Calculated properties

Within r2SCAN meta-GGA, tetragonal AlNi2Sc3 (P4/mmm) is found to have a density of 4.570 g/cm³, a mean distance to the nearest neighbour of 2.751 Å, a lattice constant a of 3.183 Å, a lattice constant c of 10.01 Å and a mean distance from the Al site to its 14 nearest neighbours of 3.087 Å.
CuVO2 (C2/m) was studied in r2SCAN+U, where its density equals 5.38 g/cm³.
amorphous indium tin aluminum oxide (Sn/(In+Sn+Al) = 0.34, Al/(In+Sn+Al) = 0.14) was studied in r2SCAN+rVV10 (remark: a learned potential made the glass), where its density equals 6.280 g/cm³, its Young's modulus equals 111.788 GPa, its mean coordination of the cations equals 5.518, its mean bond length equals 2.086 Å and its formation energy equals -1.947 eV/atom.
Within HSE06 hybrid DFT, monoclinic AlLaO3 (P21/m) is found to have a density of 5.067 g/cm³, a mean distance to the nearest neighbour of 1.903 Å, a lattice constant a of 5.630 Å, a lattice constant b of 3.906 Å, a lattice constant c of 6.803 Å and a β of the conventional cell of 110.4 °. Measurements on AlLaO3 (perovskite, R-3c) find a density of 6.532 g/cm³ (from unit-cell volume).
Within r2SCAN meta-GGA, cubic Pd3Li2B (P4332) is found to have a density of 7.36 g/cm³.
Within r2SCAN meta-GGA, glassy Co61Cr26Zr13 (at.%) (remark: a learned potential made the glass) is found to have a density of 7.85 g/cm³.
cubic Cu3TaLi4P4 (P-43m) was studied in r2SCAN+rVV10, where its density equals 4.75 g/cm³, its energy above competing phases equals -12 meV/atom and its cohesive energy equals 4.09 eV/atom.
Within r2SCAN meta-GGA, InAlP2 (P-4m2) is found to have a density of 3.68 g/cm³, an energy above competing phases of 14 meV/atom and a cohesive energy of 3.74 eV/atom.
Within r2SCAN+D4, rhombohedral Ge2SeCl2 (R3m) is found to have a density of 3.70 g/cm³ and an energy above competing phases of 105 meV/atom.
orthorhombic GeS3 (I212121) was studied in r2SCAN+rVV10, where its density equals 2.93 g/cm³, its energy above competing phases equals 65 meV/atom and its cohesive energy equals 3.56 eV/atom. In experiments on GeS3 (amorphous), the density is 2.5 g/cm³.
Within r2SCAN meta-GGA, trigonal WO3 (P-3) is found to have a density of 6.73 g/cm³, an energy above competing phases of 5 meV/atom and a cohesive energy of 6.43 eV/atom. Experimentally, WO3 (P21/c) has a density of 7.16 g/cm³ (crystalline, approximate) and a cohesive energy of 2439.8 kJ/mol, or 6.3217 eV per atom (atomisation enthalpy at 298 K).
(MgO)0.515(Al2O3)0.17(SiO2)0.316 glass was studied in a learned potential, where its density equals 2.739 g/cm³, its number density equals 81.730 atoms/nm³ and its mean coordination of the cations equals 4.409.
Within r2SCAN+rVV10, amorphous Al29Hf28Y22Zr21 oxide (remark: a learned potential made the glass) is found to have a density of 6.17 g/cm³.
Within r2SCAN meta-GGA, rhombohedral ordered Na0.2Li0.8H (R-3m) is found to have a density of 1.01 g/cm³, an energy above competing phases of 31 meV/atom and a cohesive energy of 2.31 eV/atom.
rhombohedral Zr7B8N3 (R3m) was studied in r2SCAN meta-GGA, where its density equals 6.50 g/cm³, its energy above competing phases equals 15 meV/atom, its cohesive energy equals 7.11 eV/atom and its states at Fermi level equals 0.15 per eV per atom.
Within DFT (PBEsol), marcasite-type NiSe2 is found to have a density of 6.95 g/cm³, an energy above competing phases of 33 meV/atom and a states at Fermi level of 0.57 per eV per atom. As measured, it has a density of 6.72 g/cm³ (kullerudite, calculated from X-ray cell).
cubic InLaFr2I6 (Fm-3m) was studied in r2SCAN meta-GGA, where its density equals 4.475 g/cm³, its mean distance to the nearest neighbour equals 3.454 Å, its lattice constant a equals 12.94 Å and its mean distance from the La site to its 6 nearest neighbours equals 3.151 Å.
Within r2SCAN+U+rVV10, MnGa2I8 (C2/m) is found to have a density of 4.68 g/cm³ and an energy above competing phases of 6 meV/atom.
Within a learned potential, Al0.51Si0.44La0.05O1.36N0.24 glass is found to have a density of 2.959 g/cm³, a number density of 79.641 atoms/nm³ and a mean coordination of the cations of 4.323.
La2Rh4PtSn3 (P-4m2) was studied in r2SCAN meta-GGA, where its density equals 9.74 g/cm³.
monoclinic Ba2KGe3SbSe (C2/m) was studied in r2SCAN+rVV10, where its density equals 4.77 g/cm³, its energy above competing phases equals 46 meV/atom and its cohesive energy equals 3.83 eV/atom.
Within r2SCAN+rVV10, sphene (TiCaSiO5) (C2/c) is found to have a density of 3.57 g/cm³, an energy above competing phases of -35 meV/atom and a cohesive energy of 6.65 eV/atom. In experiments on TiCaSiO5 (C2/c), the density is 3.5 g/cm³ (titanite).
Within r2SCAN meta-GGA, orthorhombic Pd3NaSi2 (Imm2) is found to have a density of 6.75 g/cm³, an energy above competing phases of -69 meV/atom, a cohesive energy of 4.42 eV/atom and a states at Fermi level of 0.20 per eV per atom. As measured, it has a density of 6.68 g/cm³ (orthorhombic, directly measured, not X-ray density).
(Al2O3)0.379(GeO2)0.552(SiO2)0.069 glass was studied in r2SCAN+rVV10 (remark: a learned potential made the glass), where its density equals 3.787 g/cm³, its Young's modulus equals 105.841 GPa, its mean coordination of the cations equals 4.569, its mean bond length equals 1.799 Å and its formation energy equals -2.538 eV/atom.
monoclinic Bi8Se (P21/m) was studied in r2SCAN+rVV10, where its density equals 9.36 g/cm³, its cohesive energy equals 2.60 eV/atom and its states at Fermi level equals 0.156 per eV per atom.
Within r2SCAN+rVV10, amorphous aluminum niobium oxide (Nb/(Al+Nb) = 0.44) (remark: a learned potential made the glass) is found to have a density of 3.985 g/cm³, a Young's modulus of 111.139 GPa, a mean coordination of the cations of 5.088, a mean bond length of 1.893 Å and a formation energy of -3.023 eV/atom.
(ZrO2)0.67(TiO2)0.231(Y2O3)0.099 glass was studied in r2SCAN+rVV10 (remark: a learned potential made the glass), where its density equals 5.131 g/cm³, its Young's modulus equals 129.060 GPa, its mean coordination of the cations equals 6.338, its mean bond length equals 2.131 Å and its formation energy equals -3.631 eV/atom.
Within r2SCAN+rVV10, β-U2Na2O7 is found to have a density of 6.69 g/cm³, an energy above competing phases of -38 meV/atom and a cohesive energy of 6.15 eV/atom. Experimentally, U2Na2O7 (clarkeite, R-3m) has a density of 6.39 g/cm³.
β-Ca2SiO4 was studied in r2SCAN meta-GGA, where its density equals 3.33 g/cm³, its energy above competing phases equals 14 meV/atom and its cohesive energy equals 6.20 eV/atom. In experiments on it, the density is 3.27 g/cm³ (form I, monoclinic).
tetragonal Zr4Y4O5N4I6 (P-4m2) was studied in r2SCAN+rVV10, where its density equals 5.19 g/cm³, its energy above competing phases equals 35 meV/atom and its cohesive energy equals 6.15 eV/atom.
Within r2SCAN meta-GGA, amorphous Fe59B27Nb14 (remark: a learned potential made the glass) is found to have a density of 7.46 g/cm³.
Within r2SCAN meta-GGA, tetragonal Al3Mn2Mg3 (P4/mmm) is found to have a density of 3.22 g/cm³, an energy above competing phases of 59 meV/atom, a cohesive energy of 2.92 eV/atom and a states at Fermi level of 0.38 per eV per atom.